## LiLaAmSbO6 in P-1
r2SCAN results
total magnetic moment: 6.0 μB/formula unit

## orthorhombic Co2RuNi in Cmmm
PBE results
remark: another spin order may be lower
total spin moment: 3.39 μB per formula unit

## cubic Gd3InO6 in Ia-3
r2SCAN results
net magnetisation: 0.00 μB per formula unit

## tetragonal LiInGeSe4 in I-4
r2SCAN+rVV10 results
total magnetic moment: 0.00 μB/formula unit

## tetragonal Li2SrSnO4 in I-42m
r2SCAN results
total spin moment: 0.00 μB per formula unit

## ScTiGe in I4/mmm
r2SCAN results
total magnetic moment: 1.6 μB per formula unit

## tetragonal Fr2CuF5 in P4/mmm
HSE06 results
remark: another spin order may be lower
magnetic moment: 2.0 μB/formula unit

## monoclinic MgCoGa2 in C2/m
r2SCAN results
net magnetic moment: 0.00 μB per formula unit

## orthorhombic MgMn4Ge3 in Ama2
r2SCAN results
net moment: 0.00 μB/formula unit

## Ti2CoAg in I4/mmm
LDA results
total spin moment: 0.00 μB/formula unit

## orthorhombic MgMnSSe in Pmm2
TPSS results
remark: not the ground state
net magnetisation: 5.0 μB per formula unit

## rock salt chromium mononitride
r2SCAN results
remark: not the ground state
total spin moment per formula unit: 2.94 μB

## tetragonal Ti2NiRuBe4 in P4/mmm
PBE results
magnetic moment: 0.00 μB/formula unit

## triclinic Ni2N3O3F7 in P1
r2SCAN+rVV10 results
magnetic moment: 0.00 μB/formula unit

## MgZnBe2Se4 in I-42m
r2SCANh results
net magnetic moment: 0.00 μB/formula unit

## orthorhombic Ca3As4 in Fdd2
r2SCAN results
magnetic moment per formula unit: 0.00 μB